Computed values

Pd<sub>4</sub>YSi in Cmmm; r²SCAN; elastic constant C<sub>11</sub> 216 GPa; elastic constant C<sub>12</sub> 110 GPa; elastic constant C<sub>13</sub> 112 GPa; elastic constant C<sub>22</sub> 242 GPa; elastic constant C<sub>23</sub> 122 GPa; elastic constant C<sub>33</sub> 257 GPa
MoNa<sub>4</sub>O<sub>5</sub> in P-1; r²SCAN; elastic constant C<sub>24</sub> 0.4 GPa; elastic constant C<sub>25</sub> 1.4 GPa; elastic constant C<sub>26</sub> 10.3 GPa; elastic constant C<sub>34</sub> 6.8 GPa; elastic constant C<sub>35</sub> 8.5 GPa; elastic constant C<sub>36</sub> -6.2 GPa
RhMgSi in Pnma; r²SCAN; elastic constant C<sub>44</sub> 52.8 GPa; elastic constant C<sub>55</sub> 60.6 GPa; elastic constant C<sub>66</sub> 50.1 GPa
ZnAgPtLa<sub>2</sub> in P2<sub>1</sub>/m; r²SCAN; elastic constant C<sub>44</sub> 21.1 GPa; elastic constant C<sub>55</sub> 18.9 GPa; elastic constant C<sub>66</sub> 10.3 GPa; elastic constant C<sub>15</sub> -4.0 GPa; elastic constant C<sub>25</sub> 2.2 GPa; elastic constant C<sub>35</sub> 13.3 GPa
PrNiGe3 in Cmmm; r²SCAN; elastic constant C<sub>44</sub> 68.5 GPa; elastic constant C<sub>55</sub> 63.4 GPa; elastic constant C<sub>66</sub> 75.7 GPa
Al<sub>2</sub>Se<sub>2</sub>S in C2/m; r2SCAN+rVV10; elastic constant C<sub>11</sub> 37.2 GPa; elastic constant C<sub>12</sub> 12.2 GPa; elastic constant C<sub>13</sub> 5.4 GPa; elastic constant C<sub>22</sub> 126 GPa; elastic constant C<sub>23</sub> 16.1 GPa; elastic constant C<sub>33</sub> 112 GPa
VYSeS<sub>3</sub> in P-1; r2SCAN+rVV10; elastic constant C<sub>44</sub> 8.7 GPa; elastic constant C<sub>55</sub> 4.7 GPa; elastic constant C<sub>66</sub> 12.8 GPa; elastic constant C<sub>14</sub> 1.7 GPa; elastic constant C<sub>15</sub> -2.5 GPa; elastic constant C<sub>16</sub> -8.5 GPa
YZn6Ga2 in P4/mmm; r²SCAN; elastic constant C<sub>11</sub> 164 GPa; elastic constant C<sub>12</sub> 32.8 GPa; elastic constant C<sub>13</sub> 63.8 GPa; elastic constant C<sub>33</sub> 134 GPa; elastic constant C<sub>44</sub> 43.1 GPa; elastic constant C<sub>66</sub> 40.9 GPa
Sm3Ru2Ge4 in C2/m; r²SCAN; elastic constant C<sub>44</sub> 39.1 GPa; elastic constant C<sub>55</sub> 57.3 GPa; elastic constant C<sub>66</sub> 72.3 GPa; elastic constant C<sub>15</sub> 13.6 GPa; elastic constant C<sub>25</sub> -2.2 GPa; elastic constant C<sub>35</sub> -22.6 GPa
In<sub>2</sub>Mg in Immm; r²SCAN; elastic constant C<sub>11</sub> 63.7 GPa; elastic constant C<sub>12</sub> 31.5 GPa; elastic constant C<sub>13</sub> 42.4 GPa; elastic constant C<sub>22</sub> 79.6 GPa; elastic constant C<sub>23</sub> 31.9 GPa; elastic constant C<sub>33</sub> 62.6 GPa
Y<sub>3</sub>La<sub>5</sub> in Pmmm; r²SCAN; elastic constant C<sub>11</sub> 39.0 GPa; elastic constant C<sub>12</sub> 19.2 GPa; elastic constant C<sub>13</sub> 21.9 GPa; elastic constant C<sub>22</sub> 43.0 GPa; elastic constant C<sub>23</sub> 19.7 GPa; elastic constant C<sub>33</sub> 45.1 GPa
Al<sub>5</sub>V<sub>2</sub>Ge<sub>5</sub> in Cmcm; r²SCAN; elastic constant C<sub>11</sub> 225 GPa; elastic constant C<sub>12</sub> 43.7 GPa; elastic constant C<sub>13</sub> 38.4 GPa; elastic constant C<sub>22</sub> 215 GPa; elastic constant C<sub>23</sub> 85.4 GPa; elastic constant C<sub>33</sub> 176 GPa
Sn<sub>2</sub>Al<sub>4</sub>Y<sub>3</sub> in P-62m; r²SCAN; elastic constant C<sub>11</sub> 123 GPa; elastic constant C<sub>12</sub> 51.6 GPa; elastic constant C<sub>13</sub> 50.6 GPa; elastic constant C<sub>33</sub> 119 GPa; elastic constant C<sub>44</sub> 55.1 GPa
GeAs2Te4 in Pnma; r2SCAN+rVV10; elastic constant C<sub>11</sub> 45.1 GPa; elastic constant C<sub>12</sub> 24.0 GPa; elastic constant C<sub>13</sub> 12.0 GPa; elastic constant C<sub>22</sub> 86.0 GPa; elastic constant C<sub>23</sub> 7.6 GPa; elastic constant C<sub>33</sub> 37.1 GPa
IrNiAgF<sub>6</sub> in P-31c; r2SCAN+U; elastic constant C<sub>11</sub> 101 GPa; elastic constant C<sub>12</sub> 63.8 GPa; elastic constant C<sub>13</sub> 46.9 GPa; elastic constant C<sub>33</sub> 51.2 GPa; elastic constant C<sub>44</sub> 16.6 GPa; elastic constant C<sub>15</sub> 3.7 GPa
BaNaP<sub>3</sub>O<sub>6</sub>N<sub>3</sub>H<sub>3</sub> in C2/m; r²SCAN; elastic constant C<sub>11</sub> 81.4 GPa; elastic constant C<sub>12</sub> 32.6 GPa; elastic constant C<sub>13</sub> 30.5 GPa; elastic constant C<sub>22</sub> 105 GPa; elastic constant C<sub>23</sub> 26.9 GPa; elastic constant C<sub>33</sub> 92.3 GPa
RhNiYB<sub>2</sub>C in I-4m2; r²SCAN; elastic constant C<sub>11</sub> 315 GPa; elastic constant C<sub>12</sub> 155 GPa; elastic constant C<sub>13</sub> 151 GPa; elastic constant C<sub>33</sub> 339 GPa; elastic constant C<sub>44</sub> 61.9 GPa; elastic constant C<sub>66</sub> 166 GPa
β-Hg<sub>3</sub>K<sub>2</sub>Ge<sub>2</sub>S<sub>8</sub>; r2SCAN+rVV10; elastic constant C<sub>46</sub> 0.1 GPa
Ti2RhAuAl2 in P-6m2; r²SCAN; elastic constant C<sub>11</sub> 280 GPa; elastic constant C<sub>12</sub> 135 GPa; elastic constant C<sub>13</sub> 89.8 GPa; elastic constant C<sub>33</sub> 197 GPa; elastic constant C<sub>44</sub> 36.6 GPa
RhTi2Se4 in C2/m; r²SCAN; elastic constant C<sub>46</sub> 9.2 GPa
ZnMgO<sub>2</sub> in P3m1; r²SCAN; elastic constant C<sub>11</sub> 184 GPa; elastic constant C<sub>12</sub> 123 GPa; elastic constant C<sub>13</sub> 78.8 GPa; elastic constant C<sub>33</sub> 319 GPa; elastic constant C<sub>44</sub> 31.0 GPa; elastic constant C<sub>14</sub> -5.8 GPa
ScPdAu4 in C2/m; r²SCAN; elastic constant C<sub>46</sub> -15.4 GPa
CuMgGe2O6 in C2/c; r²SCAN (remark: elastically unstable); elastic constant C<sub>11</sub> 200 GPa; elastic constant C<sub>12</sub> 74.6 GPa; elastic constant C<sub>13</sub> 82.3 GPa; elastic constant C<sub>22</sub> 167 GPa; elastic constant C<sub>23</sub> 95.1 GPa; elastic constant C<sub>33</sub> 257 GPa
AlInHfSc in P4mm; r²SCAN; elastic constant C<sub>11</sub> 140 GPa; elastic constant C<sub>12</sub> 63.4 GPa; elastic constant C<sub>13</sub> 69.2 GPa; elastic constant C<sub>33</sub> 143 GPa; elastic constant C<sub>44</sub> 75.8 GPa; elastic constant C<sub>66</sub> 44.4 GPa